Computed values

Crystal	Symmetry	Case	Method	Remark	Result
monoclinic Na$_{2}$Ba$_{3}$PaS$_{6}$	C2/m, No. 12	-	r²SCAN+rVV10	-	m(Pa) 0.94 μB
film of Au(100) on NaCl(100)	-	-	r²SCAN+rVV10	-	shortest interatomic distance across the interface 3.02 angstrom; dipole-induced potential shift at the interface 0.955 eV
tetragonal BaMnAsF	P4/nmm, No. 129	-	HSE06	-	calculated smallest direct band-gap energy E$_{g}$,dir 1.87 eV
tetragonal Fr$_{2}$TeBr$_{4}$Cl$_{2}$	I4/mmm, No. 139	-	r²SCAN+rVV10	-	formation energy per atom -1.34 eV per atom
rhombohedral BaCo$_{2}$(PO$_{4}$)$_{2}$	R$\bar{3}$, No. 148	-	HSE06	-	calculated bandgap energy 3.95 eV
amorphous W51Y20Zr17Al12	-	-	r2SCAN	a learned potential made the glass; this method failed its lab check	total thermal conductivity (T = 100 K) 1.70 W/mK; total thermal conductivity (T = 150 K) 2.42 W/mK; total thermal conductivity (T = 200 K) 3.11 W/mK; total thermal conductivity (T = 250 K) 3.80 W/mK; total thermal conductivity (T = 400 K) 5.90 W/mK; total thermal conductivity (T = 500 K) 7.31 W/mK
rhombohedral CdAlAsSe	R3m, No. 160	(11$\bar{2}$0) slab, 4.1 Å thick	PBEsol	-	specific surface energy 0.45 J/m²
rhombohedral In$_{2}$Ti$_{6}$Si$_{2}$O(PO$_{4}$)$_{12}$	R$\bar{3}$, No. 148	-	HSE06	-	calculated smallest direct band-gap energy E$_{g}$,dir 4.49 eV; bandgap calculated with spin–orbit coupling (SOC) 4.49 eV
orthorhombic barium metaniobate	Pmma, No. 51	+1.6% (010) biaxial strain, out-of-plane dimension fixed	EV93	doubtful	directionally averaged hole effective mass (harmonic mean) 2.491 mₑ
tetragonal NbZn$_{2}$Ga	P4/mmm, No. 123	neutral Nb-on-Ga antisite defect, cell size N$_{atoms}$ = 32	r²SCAN+SOC	-	DOS within ~0.4 eV of E$_{F}$ 0.280 states/eV per atom
monoclinic ordered Cs$_{0.5}$Na$_{0.5}$Ge	P2$_{1}$/c, No. 14	-	r2SCAN	-	Bader partial charge averaged over Cs sites 0.71 e; Bader partial charge averaged over Na sites 0.81 e; Bader partial charge averaged over Ge sites -0.76 e
rhombohedral Ta$_{2}$V$_{3}$Fe	R$\bar{3}$m, No. 166	-	r2SCAN	-	tantalum electric field gradient (V$_{zz}$) -7.42 ×10²¹ V/m²; η$_{Q}$(Ta) 0.00; magnitude of the Ta quadrupole coupling constant 569 MHz; highest Ta NQR frequency 122 MHz; vanadium electric field gradient (V$_{zz}$) -1.32 ×10²¹ V/m²; η$_{Q}$(V) 0.41
tetragonal Sr$_{2}$Pd$_{4}$Ge$_{3}$Sb	P$\bar{4}$m2, No. 115	-	r2SCAN	-	spectral width of the hyperbolic regime 0.00 eV; average interband ε₂ between 800 and 2500 nm 34
monoclinic Sr$_{4}$Cu$_{2}$O$_{7}$	P2$_{1}$/c, No. 14	Cu-on-Sr antisite defect, Wyckoff 4e, x = 0.29, y = 0.22, z = 0.21, equilibrated with the competing phases the compound would decompose into	r²SCAN with HSE06 band edges	-	defect formation enthalpy with the Fermi energy at midgap 1.83 eV
orthorhombic AgPdO$_{2}$	Pmmm, No. 47	-	r2SCAN	-	lightness (L*) 57; CIELAB red-green coordinate a* 6; CIE b* 7; colour coordinate C* (CIELAB) 9
hexagonal La$_{5}$Pb$_{3}$S	P6$_{3}$/mcm, No. 193	-	r2SCAN	metallic, and in good metals electrons carry most of the heat	bulk-to-shear modulus ratio 1.75; longitudinal elastic wave velocity (v$_{l}$) 3.55 km/s; transverse sound velocity 2.02 km/s; average elastic wave velocity v$_{m}$ 2.25 km/s; θ$_{Debye}$ 210 K; glass limit of κ$_{lat}$ 0.42 W/mK